r2SCAN+rVV10 gives Si2CO2 (space group P3) a unit-cell volume (Z = 14) of 960.4 Å³.

GGA-PBEsol predicts that ordered Ba₀.₅Sr₀.₅TiO₃ (space group Pmm2) (remark: doubtful: the cell's symmetry or starting geometry may have kept it from a lower structure) has a unit-cell volume of 123.1 Å³ and a number of atoms in the cell of 10.

r2SCAN+rVV10 predicts that AcSb (space group Fm3̄m) has a unit-cell volume (8 atoms) of 310.6 Å³.

r²SCAN predicts that Rb₃MoO₅H (space group C2) has a unit-cell volume (Z = 4) of 755.6 Å³.

r2SCAN+rVV10 predicts that Zr2Pd (space group I4/mcm) has a unit-cell volume of 239.4 Å³ and a number of atoms in the cell of 12.

SevenNet-0 (machine-learned potential) predicts that ordered Ge₂.₅Si₁.₅C (space group Imm2) (remark: doubtful: it relaxed to a cell whose proportions differ from the given one's by over 8%) has a unit-cell volume (20 atoms) of 334.9 Å³.

r²SCAN predicts that NbAlO₄ (space group F4̄3m) has a unit-cell volume of 566.3 Å³ and a number of formula units Z of 4.

r2SCAN+rVV10 gives SiTeSe (space group C2/m) a unit-cell volume of 379.7 Å³, a number of formula units Z of 4 and a volume per atom of 31.64 Å³.

r2SCAN+rVV10 gives InS (space group C2/m) a unit-cell volume of 187.8 Å³ and a number of formula units Z of 4.

r²SCAN gives SrZrSe3 (space group Pnma) a unit-cell volume (20 atoms) of 525.4 Å³.

PET-OMat-S (machine-learned potential) predicts that NiZrHf₂ (space group Pnma) has a unit-cell volume (Z = 4) of 315.1 Å³.

GGA-PBEsol gives Ta (space group Im-3m) a unit-cell volume (2 atoms) of 35.36 Å³ and a volume per atom of 17.68 Å³.

BLYP gives Cu₂CaSiS₄ (space group I4̄2m) (remark: doubtful: it relaxed to a cell whose proportions differ from the given one's by over 8%) a unit-cell volume (Z = 2) of 342.3 Å³.

r²SCAN predicts that Pb₂Mg₃Na₂ (space group P4̄2c) has a unit-cell volume (Z = 4) of 719.6 Å³ and a volume per atom of 25.70 Å³.

r2SCAN+rVV10 gives In₂Ag₂Te₃S (space group C2) a unit-cell volume of 493.1 Å³, a number of formula units Z of 2 and a volume per atom of 30.82 Å³.

GGA-PBEsol predicts that ReCs₃O₄ (space group I4̄2m) has a unit-cell volume (Z = 2) of 371.3 Å³.

rev-vdW-DF2 gives NaCl₂ (space group I4/mmm) a unit-cell volume of 318.8 Å³ and a number of atoms in the cell of 12.

GGA-PBEsol predicts that HfCuGe (space group P63/mmc) has a unit-cell volume of 93.52 Å³ and a number of atoms in the cell of 6.

r²SCAN predicts that GaRu₃Mo₂ (space group P4/mmm) has a unit-cell volume (6 atoms) of 85.38 Å³.

GGA-PBEsol gives Ta₂LiNaO₆ (space group R32) a unit-cell volume (hexagonal axes) of 338.9 Å³ and a number of formula units Z of 3.

GGA-PBEsol gives Sn₂CdPb₃Te₆ (space group Cmmm) a unit-cell volume (24 atoms) of 753.4 Å³ and a volume per atom of 31.39 Å³.

PET-OMat-S (machine-learned potential) predicts that LaGd5PtMg2 (space group Amm2) has a unit-cell volume of 538.3 Å³ and a number of formula units Z of 2.

r²SCAN predicts that As₂O₃ (space group Fdd2) has a unit-cell volume (40 atoms) of 715.8 Å³.

LDA predicts that CrVCl₄I₂ (space group C2/m) (remark: not the ground state) has a unit-cell volume of 397.1 Å³ and a number of atoms in the cell of 16.

PET-OMat-S (machine-learned potential) gives PdTa₅ (space group P4/mmm) a unit-cell volume of 106.7 Å³ and a number of formula units Z of 1.

r²SCAN gives TiGeSi (space group C2/c) a unit-cell volume (12 atoms) of 178.8 Å³.

r2SCAN+rVV10 predicts that Tl2CN2 (space group P-3m1) has a unit-cell volume of 102.8 Å³, a number of formula units Z of 1 and a volume per atom of 20.56 Å³.

r²SCAN predicts that Cu₂ThGe₂ (space group I4/mmm) has a unit-cell volume of 175.4 Å³ and a number of formula units Z of 2.

r2SCAN+rVV10 predicts that Cu₂GeTe₂Se (space group Cmc2₁) has a unit-cell volume of 591.1 Å³ and a number of formula units Z of 4.

GGA-PBEsol gives RuPdMgGe₂ (space group I4̄m2) a unit-cell volume (Z = 2) of 170.0 Å³.

HSE12s predicts that Y₆Sb₃AsSe₂ (space group C2) has a unit-cell volume (24 atoms) of 644.0 Å³ and a volume per atom of 26.83 Å³.

GGA-PBEsol gives CdLi₂SiSe₂Te₂ (space group Fmm2) a unit-cell volume of 846.2 Å³ and a number of formula units Z of 4.